Simulation summary

When Y2PdAg in Fm-3m is calculated with r²SCAN, the C44 is 29.44 GPa, the Hill-averaged Poisson ratio is 0.344, the vL (polycrystal) is 4.134 km/s, the polycrystalline shear wave velocity is 2.016 km/s and the elastic Debye temperature θD is 238.6 K.
We ran GGA-PBEsol on IrPtRuTi in Pmmm and found that its lowest ω_opt(Γ) (< 0 if imaginary) is 112.0 1/cm, its λep is 0.486 and its electron mean free path at 300 K is 5.876 nm.
When the ScPd–Ga2AsP(001) interface is calculated with r²SCAN with HSE06 band edges (remark: this method failed its lab check), the ΦBn is 0.83 eV and the ΦBp is 0.98 eV.
We ran r²SCAN on Sc6PdSn2 in P-62m and found that its shear modulus of elasticity is 35.1 GPa, its E-modulus is 91.5 GPa, its Poisson's ratio is 0.30, its density is 4.99 g/cm3, its bulk modulus (K) is 75.8 GPa and its universal anisotropy is 1.9.
We ran PET-OMAD-S (machine-learned potential) on AsIn6N4P in P3m1 ((0001) plane strained biaxially by +1%) and found that its mean atomic volume is 19.0 A^3/atom.
We ran r²SCAN+rVV10 on SbY2Zn in Amm2 and found that its ħω_p (intraband, unscreened) is 3.11 eV, its lowest unscreened intraband plasma energy over electric-field directions is 2.23 eV, its lowest bulk plasmon energy is 13.67 eV, its absorptance averaged over the solar spectrum in the opaque limit is 56 %, its T_lum (film thickness 10 nm) is 40 % and its spectral width of the hyperbolic regime is 0.00 eV.
We ran r²SCAN+rVV10 shifted to the HSE06 gap on C7H5Cl2FN2O3 in P-1 and found that its direct absorption onset at α = 1 μm⁻¹ is 4.95 eV, its calculated energy difference ΔE (absorption onset minus band gap) is 0.08 eV, its direct absorption onset at α = 10 μm⁻¹ is 5.22 eV, its direct absorption coefficient at 589 nm is 0.00 per μm and its maximum theoretical PV efficiency for a 0.5-micrometer-thick absorber (direct absorption only) is 0.0 %.
We ran GGA-PBEsol on Mg3HgTe4 in P-43m (at 4 GPa) (remark: without LO-TO splitting) and found that its highest-frequency Γ mode without LO–TO splitting is 295 1/cm.
When GaInTe4Zn in I-4 is calculated with r²SCAN+rVV10 shifted to the HSE06 gap, the ordinary index no at 589 nm (E ⊥ c) is 3.44 and the nc(589 nm) is 3.49.
When F on O's site next to Si on Hf's site in HfZrO4 in Pc (an ordered alloy) is calculated with HSE (remark: some electrons of F_O–Si_Hf(-2) may be the host's own; some electrons of Si_Hf(-2) may be the host's own), the Eb ((F(O)-Si(Hf))^{2-} from F(O)^{0} + Si(Hf)^{2-}, positive if bound) is 0.80 eV.
When Ag2Ga2S5Zn in Cm ((001) plane strained biaxially by -1%) is calculated with r²SCAN, the calculated Eg is 1.02 eV.
We ran r²SCAN+rVV10 on C21H14FIO2S in P-1 and found that its C 2p orbital occupancy per atom is 2.8, its centroid of the occupied C 2p PDOS (E_VBM = 0) is -5.19 eV, its H 1s orbital occupancy per atom is 0.7, its centroid of the occupied H 1s PDOS (E_VBM = 0) is -6.03 eV, its O 2p orbital occupancy per atom is 4.4 and its centroid of the occupied O 2p PDOS (E_VBM = 0) is -4.38 eV.
When FeIn2O6Sn in P1 is calculated with r²SCAN+U, the C11 is 284 GPa, the C12 is 158 GPa, the C13 is 121 GPa, the C22 is 276 GPa, the C23 is 114 GPa and the C33 is 214 GPa.
When Ag18N6O18PdSe5 in P1 is calculated with r²SCAN, the density is 6.64 g/cm3 and the cohesive energy is 3.10 eV/atom.
When Ta3VMo4 in P4/mmm is calculated with r²SCAN, the reflectivity (450 nm) is 54 %, the reflectivity (550 nm) is 53 %, the reflectivity (633 nm) is 55 % and the reflectivity (650 nm) is 56 %.
We ran r²SCAN on Cu4In9Mg11 in Cmmm and found that its bulk resistivity times mean free path along the axis where the product is largest is 17.4 ×10⁻¹⁶ Ω m².
We ran r²SCAN+rVV10 on Bi8Cu3Y4 in P-4m2 and found that its absorptive part ε2 of the interband dielectric function averaged from 800 to 2500 nm is 25.
When MnO6Ti2Zn in R3 is calculated with HISS, the calculated largest eigenvalue gap in the neighborhood of the Fermi level is 3.968 eV, the calculated energy separation between the highest filled and lowest empty states is 3.968 eV and the maximum site-projected spin moment is 4.365 μB.
We ran r²SCAN on YAgS2 in P-421m and found that its clamped-ion dielectric permittivity ε(∞) is 6.90, its ε_ionic is 9.79, its refractive index is 2.63, its double refraction is 0.132, its electronic zero-frequency reflectivity R(0) is 0.201 and its electronic contribution to the polarizability is 13.9 Å³ per formula unit.
We ran HSE on Ru replacing Ge in amorphous GeO2 (mean value for the sites sampled) (remark: this method missed its lab check; a learned potential made the glass; often inside a band) and found that its vertical CTL (+1 → +2) vs. VBM is -0.26 eV, its E_CBM − ε_vert(+1→+2) is 5.49 eV, its vertical CTL (0 → -1) vs. VBM is 5.22 eV and its E_CBM − ε_vert(0→-1) is 0.01 eV.
When K4LaNp3O12 in C2/m is calculated with r²SCAN+U, the magnetic moment per atom is 0.00 μB/atom.
When antifluorite dirubidium sulfide is calculated with r²SCAN+rVV10, the CBM effective mass is 0.36 m₀.
We ran r²SCAN on BCl2CsO3Zn2 in R32 and found that its highest linear electro-optical (Pockels) coefficient is 0.52 pm/V, its largest EO figure of merit n³r is 1.95 pm/V and its maximum n³r/ε with ε along the applied field is 0.43 pm/V.
We ran r²SCAN on HfMgZn6 in Amm2 and found that its magnesium electric field gradient (Vzz) is 1.09 ×10²¹ V/m², its electric field gradient asymmetry η at the magnesium nucleus is 0.21, its magnitude of e²qQ/h at the Mg site is 5.24 MHz, its Mg NQR frequency ν_NQR (highest line) is 1.56 MHz, its hafnium electric field gradient (Vzz) is 7.01 ×10²¹ V/m² and its electric field gradient asymmetry η at the hafnium nucleus is 0.70.